| Crystal | Space group | Theory | Result |
|---|---|---|---|
| Al₂O₃ (aluminum(III) oxide) | R3̄ | GGA-PBE | volume of the unit cell (hexagonal axes, 30 atoms) 276.4 Å³; volume per atom 9.214 Å³ |
| Be1 C1 N2 | Cmc2₁ | r²SCAN+rVV10 | unit-cell volume (Z = 4) 172.8 Å³ |